Calculated properties

Calculations on MgPb2 (P-6m2) with EAM (force field) yield a conventional cell volume of 165.4 Å³, a number of atoms in the cell of 6 and a volume per atom of 27.57 Å³.
With mBEEF, we obtain for LiLaSTe (P3m1) a conventional cell volume of 117.5 Å³, a number of formula units Z of 1 and a volume per atom of 29.38 Å³.
With r2SCAN, we obtain for Zn$_3$BeSe$_4$ (No. 6) a conventional cell volume (Z = 1) of 170.4 Å³ and a volume per atom of 21.30 Å³.
Calculations on stannite CdAg$_2$GeSe$_4$ with r2SCAN+rVV10 yield a conventional cell volume of 415.8 Å³ and a number of formula units Z of 2.
With r2SCAN, we obtain for TaRhAl2 (P4/mmm) a conventional cell volume of 60.45 Å³ and a number of atoms in the cell of 4.
Calculations on GaZnNi$_2$Y$_4$ (No. 166) with PBEsol yield a conventional cell volume (hexagonal axes) of 486.4 Å³ and a number of formula units Z of 3.
With r2SCAN, we obtain for InIrTb$_4$ (No. 216) a conventional cell volume of 2550 Å³ and a number of atoms in the cell of 96.
With PET-OMAD-S (machine-learned potential), we obtain for Sn$_3$Cd$_3$Se$_4$Te$_2$ (No. 12) a conventional cell volume (Z = 2) of 618.5 Å³.